Simulation summary

orthorhombic vanadium pentoxide [No. 44] (element: Li) was studied in r²SCAN, where its Li intercalation capacity equals 142 mAh/g.